Calculated properties

Rb3As2Br6Cl3 [No. 164] was studied in r2SCAN+rVV10 shifted to the HSE06 gap, where its refractive index n (λ → ∞) equals 2.17, its electronic dielectric constant equals 4.69, its index of refraction at 589 nm equals 2.36, its long-wavelength birefringence equals 0.024, its optical anisotropy Δn (589 nm) equals 0.018 and its energy at which direct absorption first reaches 1 per micrometre equals 2.67 eV.
Sr2Bi4Ti5O18 [P1] was studied in r2SCAN shifted to the HSE06 gap+SOC, where its refractive index n (λ → ∞) equals 2.31, its electronic dielectric constant equals 5.33, its index of refraction at 589 nm equals 2.39, its long-wavelength birefringence equals 0.053, its optical anisotropy Δn (589 nm) equals 0.061 and its constringence equals 22.